Calculated properties

NaNi4O12P3 (space group Pnnm, orthorhombic) / r²SCAN+U / atomic volume 11.6 Å^3/atom
Ca2F8Si (space group C2/m, monoclinic) / r²SCAN / lowest zone-center optical phonon frequency (negative if imaginary) 99.95 cm^-1 / orientationally averaged electronic relative permittivity εr,∞ 2.078 / static refractive index n(0) averaged over directions 1.442
Mn3PdS6 (space group R-3, rhombohedral) / r²SCAN / partial DOS of Mn 3d states at EF per eV and Mn atom 0.23 / partial DOS of Pd 4d states at EF per eV and Pd atom 0.24 / partial DOS of S 3p states at EF per eV and S atom 0.20
BrCaCl2Na (space group P21/m, monoclinic) / r²SCAN+rVV10 / calculated smallest direct gap 5.20 eV
AgCoF6 (space group P-1), temperature: 300 / HSE (remark: without scattering by spins) / phonon thermal conductivity in the direction of highest conductivity at 300 K from HSE06 Boltzmann transport calculations 4.12 W m⁻¹ K⁻¹ / average lattice thermal conductivity without isotope scattering at 300 K from the Boltzmann transport equation using HSE06 2.68 W m⁻¹ K⁻¹ / phonon thermal conductivity along a at 300 K from the BTE with HSE06 force constants 2.82 W m⁻¹ K⁻¹ / b-axis lattice thermal conductivity at 300 K (HSE06, phonon BTE) 2.10 W m⁻¹ K⁻¹ / component of the lattice thermal conductivity tensor along c at 300 K (DFT-HSE06, BTE) 4.10 W m⁻¹ K⁻¹
F8GeK2Na (space group P-1, triclinic) / r²SCAN / magnetic moment per atom 0.08 μ_B/atom
YGa/ZnS (001) stack / r²SCAN / interface energy per unit area -1.47 J/m^2
C16H4AgCl4N8 (space group I41/a, tetragonal) / r²SCAN+rVV10 / volume-normalized absorption cross section of a small nanosphere in water (400–700 nm) 13 μm²/μm³ / volume-normalized absorption cross section of a small nanosphere in water (700–1350 nm) 6.4 μm²/μm³
SSe2Zr2 (space group C2/m, monoclinic) / r²SCAN / C11 138 GPa / C12 42.2 GPa / C13 50.7 GPa / C22 141 GPa / C23 58.2 GPa / C33 118 GPa
Ge4MnO12Y2 (space group Cmme, orthorhombic) / r²SCAN+U / energy above hull (E_hull) 6 meV atom⁻¹ / density 4.84 g/cm³
hexagonal Nb2GaC (0001) deposited on 4H SiC (0001)A / r²SCAN+rVV10 (remark: this method failed a lab check: work of separation) / ideal work of separation 5.34 J/m^2
AsHfMo (space group P-62m, hexagonal) / r²SCAN / ρ (I ∥ a) at 300 K 110 micro-ohm cm / c-axis resistivity at 300 K 35 micro-ohm cm